[OFR2] PaPb3 in Pm-3m: conventional cell volume = 106.8 Å³, number of formula units Z = 1, volume per atom = 26.69 Å³
[PBEsol] α-AlF3 in R-3c: conventional cell volume (hexagonal axes, Z = 6) = 268.2 Å³
[r2SCAN+rVV10] C6H12Cl2HgN4O3 in P-1: conventional cell volume = 575.9 Å³, number of formula units Z = 2
[r2SCAN+D4] Sb4Br3 in P-1: conventional cell volume = 510.6 Å³, number of atoms in the cell = 14
[SevenNet-l3i5+D3(BJ) (machine-learned potential)] K2Na2SiO4 in C2/m: conventional cell volume = 238.4 Å³, number of atoms in the cell = 18
[PBEsol] FrNa2Cu3P2 in R-3m: conventional cell volume (hexagonal axes, Z = 3) = 543.4 Å³, volume per atom = 22.64 Å³
[LDA] SbS in P-3m1: conventional cell volume (Z = 6) = 285.0 Å³
[GAM] AgPdCa in Imma: conventional cell volume (12 atoms) = 270.4 Å³, volume per atom = 22.53 Å³